First-principles data

formula, space group, case, functional, result
BeMgSi2As4, I-42m, temperature: 300, r2SCAN, "LTC in the direction of easiest heat flow at 300 K from the phonon Boltzmann equation at the r2SCAN level 43.04 W/(m·K); average lattice thermal conductivity κL at 300 K without isotope scattering (Boltzmann transport equation, r2SCAN) 39.78 W/(m·K); Γ_4ph/Γ_total of heat-carrying phonons at 300 K (r2SCAN, BTE) 11.1 %; thermal-conductivity-weighted median phonon mean free path at 300 K from r2SCAN BTE calculations 290.4 nm; κph,a (300 K, r2SCAN BTE) 43.04 W/(m·K); lattice thermal conductivity along the b axis at 300 K (BTE, r2SCAN) 43.04 W/(m·K)"
In3TlTe3, Pnnm, temperature: 300, r2SCAN+rVV10, "LTC in the direction of easiest heat flow at 300 K from the phonon Boltzmann equation at the r2SCAN level 0.91 W/(m·K); average lattice thermal conductivity κL at 300 K without isotope scattering (Boltzmann transport equation, r2SCAN) 0.68 W/(m·K); Γ_4ph/Γ_total of heat-carrying phonons at 300 K (r2SCAN, BTE) 13.4 %; thermal-conductivity-weighted median phonon mean free path at 300 K from r2SCAN BTE calculations 35.2 nm; κph,a (300 K, r2SCAN BTE) 0.47 W/(m·K); lattice thermal conductivity along the b axis at 300 K (BTE, r2SCAN) 0.64 W/(m·K)"
SnBe8Te10, P2221, temperature: 300, r2SCAN+rVV10, "LTC in the direction of easiest heat flow at 300 K from the phonon Boltzmann equation at the r2SCAN level 7.03 W/(m·K); average lattice thermal conductivity κL at 300 K without isotope scattering (Boltzmann transport equation, r2SCAN) 6.29 W/(m·K); Γ_4ph/Γ_total of heat-carrying phonons at 300 K (r2SCAN, BTE) 11.0 %; thermal-conductivity-weighted median phonon mean free path at 300 K from r2SCAN BTE calculations 26.3 nm; κph,a (300 K, r2SCAN BTE) 1.01 W/(m·K); lattice thermal conductivity along the b axis at 300 K (BTE, r2SCAN) 7.03 W/(m·K)"
MgSb2O6, P42/mnm, -, r2SCAN, "LTC in the direction of easiest heat flow at 300 K from the phonon Boltzmann equation at the r2SCAN level 33.03 W/(m·K); κL/κL,bulk for a grain size of 50 nm (r2SCAN, 300 K) 35.9 %"
Si11As7, P2/m, temperature: 300, r2SCAN, "LTC in the direction of easiest heat flow at 300 K from the phonon Boltzmann equation at the r2SCAN level 50.11 W/(m·K); average lattice thermal conductivity κL at 300 K without isotope scattering (Boltzmann transport equation, r2SCAN) 24.45 W/(m·K); Γ_4ph/Γ_total of heat-carrying phonons at 300 K (r2SCAN, BTE) 8.0 %; thermal-conductivity-weighted median phonon mean free path at 300 K from r2SCAN BTE calculations 221.5 nm; κph,a (300 K, r2SCAN BTE) 13.49 W/(m·K); lattice thermal conductivity along the b axis at 300 K (BTE, r2SCAN) 50.11 W/(m·K)"
AlScAg2O4, P-3m1, -, r2SCAN, LTC in the direction of easiest heat flow at 300 K from the phonon Boltzmann equation at the r2SCAN level 22.47 W/(m·K); relative increase in r²SCAN κ_lat at T = 300 K on removing phonon-isotope scattering 0.78 %
CaO, -, -, r2SCAN+rVV10, LTC in the direction of easiest heat flow at 300 K from the phonon Boltzmann equation at the r2SCAN level 31.83 W/(m·K)
Ga3CuAs2Te2, C2, temperature: 300, r2SCAN, "LTC in the direction of easiest heat flow at 300 K from the phonon Boltzmann equation at the r2SCAN level 12.43 W/(m·K); average lattice thermal conductivity κL at 300 K without isotope scattering (Boltzmann transport equation, r2SCAN) 11.94 W/(m·K); Γ_4ph/Γ_total of heat-carrying phonons at 300 K (r2SCAN, BTE) 9.2 %; thermal-conductivity-weighted median phonon mean free path at 300 K from r2SCAN BTE calculations 138.0 nm; κph,a (300 K, r2SCAN BTE) 12.43 W/(m·K); lattice thermal conductivity along the b axis at 300 K (BTE, r2SCAN) 11.63 W/(m·K)"